At the r2SCAN level, AgRhSe4 (P2/m, #10) shows an energy above the convex hull of 34 meV atom⁻¹, a cohesive energy per atom of 3.35 eV/atom, a DOS(E_F) of 0.15 per eV per atom, a band value of the electronic specific heat coefficient of 2.10 mJ/(mol K²) and a density of 6.65 g/cc. According to r2SCAN, BaSi2Zn (Pnma, #62) has an energy above the convex hull of 59 meV atom⁻¹, a cohesive energy per atom of 3.55 eV/atom, a DOS(E_F) of 0.15 per eV per atom, a band value of the electronic specific heat coefficient of 1.44 mJ/(mol K²) and a density of 4.77 g/cc. According to r2SCAN, MgRh4Sc2Y (R-3m, #166) has an energy above the convex hull of 27 meV atom⁻¹, a cohesive energy per atom of 5.35 eV/atom, a DOS(E_F) of 0.30 per eV per atom, a band value of the electronic specific heat coefficient of 5.60 mJ/(mol K²) and a density of 7.54 g/cc. According to r2SCAN, Au3BaSi2 (C2/m, #12) has an energy above the convex hull of 16 meV atom⁻¹, a cohesive energy per atom of 4.10 eV/atom, a DOS(E_F) of 0.24 per eV per atom, a band value of the electronic specific heat coefficient of 3.36 mJ/(mol K²), a density of 9.65 g/cc and a ΔH_f (incl. SOC) of -0.514 eV/atom. According to r2SCAN, Hf4AuAlN2 (P-6m2) has an energy above the convex hull of 72 meV atom⁻¹, a cohesive energy per atom of 6.44 eV/atom, a DOS(E_F) of 0.31 per eV per atom, a band value of the electronic specific heat coefficient of 5.84 mJ/(mol K²), a density of 12.73 g/cc and a ΔH_f (incl. SOC) of -1.190 eV/atom. At the r2SCAN level, CaRuGe3 (I4mm) shows an energy above the convex hull of 87 meV atom⁻¹, a cohesive energy per atom of 4.40 eV/atom, a DOS(E_F) of 0.51 per eV per atom, a band value of the electronic specific heat coefficient of 6.05 mJ/(mol K²) and a density of 6.14 g/cc. At the r2SCAN level, V8Au (I4/mmm) shows an energy above the convex hull of 0.0 meV atom⁻¹, a cohesive energy per atom of 4.60 eV/atom, a DOS(E_F) of 0.93 per eV per atom, a band value of the electronic specific heat coefficient of 19.71 mJ/(mol K²), a density of 8.17 g/cc and a ΔH_f (incl. SOC) of -0.081 eV/atom. At the r2SCAN level, Ca6PdSi2 (P-62m, #189) shows an energy above the convex hull of 105 meV atom⁻¹, a cohesive energy per atom of 3.32 eV/atom, a DOS(E_F) of 0.72 per eV per atom, a band value of the electronic specific heat coefficient of 15.21 mJ/(mol K²) and a density of 2.70 g/cc.